DFT results

* SrMgAu$_2$Si in I-4m2: r²SCAN interband part of Im ε(ω) at a photon energy of 0.5 eV 27, interband part of Im ε(ω) at a photon energy of 0.75 eV 25, interband part of Im ε(ω) at a photon energy of 1 eV 27, interband part of Im ε(ω) at a photon energy of 1.25 eV 21, interband part of Im ε(ω) at a photon energy of 1.5 eV 21, interband part of Im ε(ω) at a photon energy of 2 eV 22
* Mg$_2$IrSi$_2$ in P4/mbm: r²SCAN interband part of Im ε(ω) at a photon energy of 3 eV 12, interband part of Im ε(ω) at a photon energy of 5 eV 12
* Ca$_3$Cu$_2$Zn$_9$ in Immm: r²SCAN interband part of Im ε(ω) at a photon energy of 3 eV 7.8, interband part of Im ε(ω) at a photon energy of 5 eV 4.6
* LaRhPN in P4/nmm: r²SCAN interband part of Im ε(ω) at a photon energy of 3 eV 8.1, interband part of Im ε(ω) at a photon energy of 5 eV 7.5
* orthorhombic Hf3AuN in Cmcm, No. 63: r²SCAN interband part of Im ε(ω) at a photon energy of 3 eV 10, interband part of Im ε(ω) at a photon energy of 5 eV 7.0
* MgGaF$_6$ in Fm-3m: r²SCAN interband part of Im ε(ω) at a photon energy of 0.5 eV 2.6, interband part of Im ε(ω) at a photon energy of 0.75 eV 0.57, interband part of Im ε(ω) at a photon energy of 1 eV 0.42, interband part of Im ε(ω) at a photon energy of 1.25 eV 0.85, interband part of Im ε(ω) at a photon energy of 1.5 eV 0.63, interband part of Im ε(ω) at a photon energy of 2 eV 0.04
* CaYPdAg in F-43m: r²SCAN interband part of Im ε(ω) at a photon energy of 0.5 eV 26, interband part of Im ε(ω) at a photon energy of 0.75 eV 7.0, interband part of Im ε(ω) at a photon energy of 1 eV 3.8, interband part of Im ε(ω) at a photon energy of 1.25 eV 6.0, interband part of Im ε(ω) at a photon energy of 1.5 eV 11, interband part of Im ε(ω) at a photon energy of 2 eV 7.8
* Ca$_4$Bi$_3$ in I-43d: r²SCAN+rVV10 interband part of Im ε(ω) at a photon energy of 3 eV 13, interband part of Im ε(ω) at a photon energy of 5 eV 8.7
* BaCuTe$_2$Se$_4$ in I-42m: r²SCAN+rVV10 interband part of Im ε(ω) at a photon energy of 3 eV 6.1, interband part of Im ε(ω) at a photon energy of 5 eV 6.7
* Y$_2$GeSe in R-3m: r²SCAN+rVV10 interband part of Im ε(ω) at a photon energy of 0.5 eV 14, interband part of Im ε(ω) at a photon energy of 0.75 eV 12, interband part of Im ε(ω) at a photon energy of 1 eV 13, interband part of Im ε(ω) at a photon energy of 1.25 eV 13, interband part of Im ε(ω) at a photon energy of 1.5 eV 12, interband part of Im ε(ω) at a photon energy of 2 eV 10
* Sr$_2$CoO$_4$ in I4/mmm: r²SCAN+U interband part of Im ε(ω) at a photon energy of 3 eV 2.8, interband part of Im ε(ω) at a photon energy of 5 eV 1.8
* Nb2IrGa in Pmmm: r²SCAN interband part of Im ε(ω) at a photon energy of 0.5 eV 41, interband part of Im ε(ω) at a photon energy of 0.75 eV 46, interband part of Im ε(ω) at a photon energy of 1 eV 30, interband part of Im ε(ω) at a photon energy of 1.25 eV 23, interband part of Im ε(ω) at a photon energy of 1.5 eV 21, interband part of Im ε(ω) at a photon energy of 2 eV 21
* Ta15Nb in Cmmm: r²SCAN interband part of Im ε(ω) at a photon energy of 0.5 eV 13, interband part of Im ε(ω) at a photon energy of 0.75 eV 6.2, interband part of Im ε(ω) at a photon energy of 1 eV 6.1, interband part of Im ε(ω) at a photon energy of 1.25 eV 7.2, interband part of Im ε(ω) at a photon energy of 1.5 eV 7.0, interband part of Im ε(ω) at a photon energy of 2 eV 5.8
* Ga$_3$Se$_4$ in P-43m: r²SCAN+rVV10 interband part of Im ε(ω) at a photon energy of 0.5 eV 13, interband part of Im ε(ω) at a photon energy of 0.75 eV 4.9, interband part of Im ε(ω) at a photon energy of 1 eV 0.45, interband part of Im ε(ω) at a photon energy of 1.25 eV 0.86, interband part of Im ε(ω) at a photon energy of 1.5 eV 2.1, interband part of Im ε(ω) at a photon energy of 2 eV 0.21
* Mg3Zn4Ga4 in Immm: r²SCAN interband part of Im ε(ω) at a photon energy of 0.5 eV 76, interband part of Im ε(ω) at a photon energy of 0.75 eV 41, interband part of Im ε(ω) at a photon energy of 1 eV 20, interband part of Im ε(ω) at a photon energy of 1.25 eV 15, interband part of Im ε(ω) at a photon energy of 1.5 eV 16, interband part of Im ε(ω) at a photon energy of 2 eV 54
* V12RuSi3 in Pmmm: r²SCAN interband part of Im ε(ω) at a photon energy of 3 eV 20, interband part of Im ε(ω) at a photon energy of 5 eV 10